First-principles data

r²SCAN predicts that Sc6PtSb2 [P-62m, no. 189] has a spectral reflectance R(λ) at 450 nm of 36 %, a spectral reflectance R(λ) at 550 nm of 38 %, a spectral reflectance R(λ) at 633 nm of 45 % and a spectral reflectance R(λ) at 650 nm of 47 %. r²SCAN gives Zr2CuGe2 [C2/m, no. 12] a spectral reflectance R(λ) at 450 nm of 46 %, a spectral reflectance R(λ) at 550 nm of 50 %, a spectral reflectance R(λ) at 633 nm of 50 % and a spectral reflectance R(λ) at 650 nm of 49 %. r²SCAN gives LaIrPdGe2 [P4/nmm, no. 129] a spectral reflectance R(λ) at 450 nm of 39 %, a spectral reflectance R(λ) at 550 nm of 43 %, a spectral reflectance R(λ) at 633 nm of 54 % and a spectral reflectance R(λ) at 650 nm of 57 %. r²SCAN gives V6AuGe [Pm-3, no. 200] a spectral reflectance R(λ) at 450 nm of 58 %, a spectral reflectance R(λ) at 550 nm of 60 %, a spectral reflectance R(λ) at 633 nm of 60 % and a spectral reflectance R(λ) at 650 nm of 59 %. r²SCAN predicts that Cu2Au3Zn4 [Immm, no. 71] has a spectral reflectance R(λ) at 450 nm of 55 %, a spectral reflectance R(λ) at 550 nm of 70 %, a spectral reflectance R(λ) at 633 nm of 83 % and a spectral reflectance R(λ) at 650 nm of 85 %. r²SCAN gives MgHfRh2Ga2 [P-3m1, no. 164] a spectral reflectance R(λ) at 450 nm of 50 %, a spectral reflectance R(λ) at 550 nm of 53 %, a spectral reflectance R(λ) at 633 nm of 52 % and a spectral reflectance R(λ) at 650 nm of 54 %. r²SCAN predicts that Sc3Ir2Au [P4/mmm, no. 123] has a spectral reflectance R(λ) at 450 nm of 33 %, a spectral reflectance R(λ) at 550 nm of 46 %, a spectral reflectance R(λ) at 633 nm of 59 % and a spectral reflectance R(λ) at 650 nm of 61 %. r²SCAN predicts that Ba2PtIn [Amm2, no. 38] has a spectral reflectance R(λ) at 450 nm of 39 %, a spectral reflectance R(λ) at 550 nm of 47 %, a spectral reflectance R(λ) at 633 nm of 47 % and a spectral reflectance R(λ) at 650 nm of 45 %. r²SCAN gives CaPdZn11 [C2/m, no. 12] a spectral reflectance R(λ) at 450 nm of 66 %, a spectral reflectance R(λ) at 550 nm of 69 %, a spectral reflectance R(λ) at 633 nm of 73 % and a spectral reflectance R(λ) at 650 nm of 73 %. r²SCAN predicts that Y3Pd2Zn [P4/mmm, no. 123] has a spectral reflectance R(λ) at 450 nm of 32 %, a spectral reflectance R(λ) at 550 nm of 51 %, a spectral reflectance R(λ) at 633 nm of 58 % and a spectral reflectance R(λ) at 650 nm of 58 %. r²SCAN gives Ca2Rh6B [Fm-3m, no. 225] a spectral reflectance R(λ) at 450 nm of 64 %, a spectral reflectance R(λ) at 550 nm of 63 %, a spectral reflectance R(λ) at 633 nm of 71 % and a spectral reflectance R(λ) at 650 nm of 73 %. r²SCAN gives ScAu2Al [Fm-3m, no. 225] a spectral reflectance R(λ) at 450 nm of 40 %, a spectral reflectance R(λ) at 550 nm of 56 %, a spectral reflectance R(λ) at 633 nm of 66 % and a spectral reflectance R(λ) at 650 nm of 68 %. r²SCAN gives MgPd5As2 [C2/m, no. 12] a spectral reflectance R(λ) at 450 nm of 48 %, a spectral reflectance R(λ) at 550 nm of 54 %, a spectral reflectance R(λ) at 633 nm of 56 % and a spectral reflectance R(λ) at 650 nm of 57 %. r²SCAN predicts that ScPdZnAl [F-43m] has a spectral reflectance R(λ) at 450 nm of 33 %, a spectral reflectance R(λ) at 550 nm of 49 %, a spectral reflectance R(λ) at 633 nm of 63 % and a spectral reflectance R(λ) at 650 nm of 65 %. r2SCAN+rVV10 predicts that La4AuSe2S [P2/m, no. 10] has a spectral reflectance R(λ) at 450 nm of 17 %, a spectral reflectance R(λ) at 550 nm of 23 %, a spectral reflectance R(λ) at 633 nm of 47 % and a spectral reflectance R(λ) at 650 nm of 50 %. r²SCAN gives Ag4AuGa3 [I4/mmm, no. 139] a spectral reflectance R(λ) at 450 nm of 78 %, a spectral reflectance R(λ) at 550 nm of 79 %, a spectral reflectance R(λ) at 633 nm of 82 % and a spectral reflectance R(λ) at 650 nm of 82 %. r²SCAN predicts that Pd4Pt5Ga4 [I4/m, no. 87] has a spectral reflectance R(λ) at 450 nm of 52 %, a spectral reflectance R(λ) at 550 nm of 58 %, a spectral reflectance R(λ) at 633 nm of 60 % and a spectral reflectance R(λ) at 650 nm of 61 %. r²SCAN gives Ta3FeB7 [Cmcm, no. 63] a spectral reflectance R(λ) at 450 nm of 54 %, a spectral reflectance R(λ) at 550 nm of 60 %, a spectral reflectance R(λ) at 633 nm of 62 % and a spectral reflectance R(λ) at 650 nm of 63 %. r2SCAN+rVV10 predicts that Bi2Te3-type indium sesquitelluride has a spectral reflectance R(λ) at 450 nm of 51 %, a spectral reflectance R(λ) at 550 nm of 44 %, a spectral reflectance R(λ) at 633 nm of 41 % and a spectral reflectance R(λ) at 650 nm of 42 %. r2SCAN+rVV10 gives KCd4Sb3 [R-3m, no. 166] a spectral reflectance R(λ) at 450 nm of 51 %, a spectral reflectance R(λ) at 550 nm of 44 %, a spectral reflectance R(λ) at 633 nm of 38 % and a spectral reflectance R(λ) at 650 nm of 37 %. r²SCAN predicts that Pd5Zn3 [Pbam, no. 55] has a spectral reflectance R(λ) at 450 nm of 57 %, a spectral reflectance R(λ) at 550 nm of 60 %, a spectral reflectance R(λ) at 633 nm of 63 % and a spectral reflectance R(λ) at 650 nm of 64 %. r²SCAN gives Zr2Ti2C3 [C2/m] a spectral reflectance R(λ) at 450 nm of 41 %, a spectral reflectance R(λ) at 550 nm of 44 %, a spectral reflectance R(λ) at 633 nm of 42 % and a spectral reflectance R(λ) at 650 nm of 42 %. r²SCAN predicts that La6RuRh2Pd [R3, no. 146] has a spectral reflectance R(λ) at 450 nm of 49 %, a spectral reflectance R(λ) at 550 nm of 50 %, a spectral reflectance R(λ) at 633 nm of 51 % and a spectral reflectance R(λ) at 650 nm of 51 %. r²SCAN predicts that PdCu4Au [F-43m, no. 216] has a spectral reflectance R(λ) at 450 nm of 61 %, a spectral reflectance R(λ) at 550 nm of 67 %, a spectral reflectance R(λ) at 633 nm of 62 % and a spectral reflectance R(λ) at 650 nm of 61 %. r²SCAN predicts that MgNi2As [Cmcm] has a spectral reflectance R(λ) at 450 nm of 42 %, a spectral reflectance R(λ) at 550 nm of 46 %, a spectral reflectance R(λ) at 633 nm of 56 % and a spectral reflectance R(λ) at 650 nm of 57 %. r²SCAN gives YbMn2Ge2 [I4/mmm, no. 139] a spectral reflectance R(λ) at 450 nm of 45 %, a spectral reflectance R(λ) at 550 nm of 52 %, a spectral reflectance R(λ) at 633 nm of 47 % and a spectral reflectance R(λ) at 650 nm of 45 %. r²SCAN predicts that Ca2Ag3Al4Sn [P-4m2, no. 115] has a spectral reflectance R(λ) at 450 nm of 58 %, a spectral reflectance R(λ) at 550 nm of 54 %, a spectral reflectance R(λ) at 633 nm of 53 % and a spectral reflectance R(λ) at 650 nm of 51 %. r²SCAN gives YRuGeSi [P2_1/m, no. 11] a spectral reflectance R(λ) at 450 nm of 43 %, a spectral reflectance R(λ) at 550 nm of 42 %, a spectral reflectance R(λ) at 633 nm of 41 % and a spectral reflectance R(λ) at 650 nm of 42 %. r²SCAN predicts that NdPtSi [I4_1md, no. 109] has a spectral reflectance R(λ) at 450 nm of 34 %, a spectral reflectance R(λ) at 550 nm of 49 %, a spectral reflectance R(λ) at 633 nm of 54 % and a spectral reflectance R(λ) at 650 nm of 54 %. r²SCAN predicts that Yb4Ni6Al23 [C2/m] has a spectral reflectance R(λ) at 450 nm of 58 %, a spectral reflectance R(λ) at 550 nm of 56 %, a spectral reflectance R(λ) at 633 nm of 58 % and a spectral reflectance R(λ) at 650 nm of 58 %. r²SCAN gives SrIrAl6 [P4/mmm] a spectral reflectance R(λ) at 450 nm of 49 %, a spectral reflectance R(λ) at 550 nm of 47 %, a spectral reflectance R(λ) at 633 nm of 52 % and a spectral reflectance R(λ) at 650 nm of 55 %. r²SCAN gives Mg4Pd3Au2 [C2/m, no. 12] a spectral reflectance R(λ) at 450 nm of 52 %, a spectral reflectance R(λ) at 550 nm of 61 %, a spectral reflectance R(λ) at 633 nm of 73 % and a spectral reflectance R(λ) at 650 nm of 74 %.